{"formula": "B2 LaMg", "sg": "Pm3̄m", "xc": "PBE0", "unit cell volume [Å³]": 63.02, "number of atoms in the cell": 2}
{"formula": "TaVCo2Sb2", "sg": "P-4m2", "xc": "TM", "unit cell volume [Å³]": 100.1, "number of atoms in the cell": 6}
{"formula": "Cs₃FBr₂", "sg": "P3̄m1", "xc": "r2SCAN meta-GGA", "unit cell volume (Z = 1) [Å³]": 241.2, "volume per atom [Å³]": 40.21}
{"formula": "Cs₂MgSiS₄", "sg": "Fddd", "xc": "r2SCAN+rVV10", "unit cell volume [Å³]": 1955, "number of formula units Z": 8}
{"formula": "AgSe", "sg": "R-3m", "xc": "r2SCAN+rVV10", "unit cell volume (hexagonal axes) [Å³]": 295.8, "number of atoms in the cell": 12}
{"formula": "Zr₂Fe₂RhIrAl₂", "sg": "P4̄m2", "xc": "r2SCAN meta-GGA", "unit cell volume (Z = 1) [Å³]": 117.5}
{"formula": "Li₄Y₃USe₈", "sg": "R3̄m", "xc": "r2SCAN meta-GGA", "unit cell volume (hexagonal axes, Z = 3) [Å³]": 1135}
{"formula": "CdGaSbS", "sg": "Pmn2₁", "xc": "r2SCAN+rVV10", "unit cell volume [Å³]": 213.1, "number of atoms in the cell": 8}
{"formula": "zincblende lithium fluoride", "xc": "r2SCAN+rVV10", "unit cell volume (Z = 4) [Å³]": 78.08, "volume per atom [Å³]": 9.760}
{"formula": "Tl3(TeO3)F", "sg": "R3", "xc": "r2SCAN meta-GGA", "unit cell volume (hexagonal axes, 24 atoms) [Å³]": 525.4, "volume per atom [Å³]": 21.89}
{"formula": "Ba₆Mn₅OS₁₅", "sg": "C222₁", "xc": "r2SCAN meta-GGA", "unit cell volume (108 atoms) [Å³]": 2429, "volume per atom [Å³]": 22.49}
{"formula": "Mg4CrS5", "sg": "C2/m", "xc": "r2SCAN meta-GGA", "unit cell volume [Å³]": 347.6, "number of formula units Z": 2}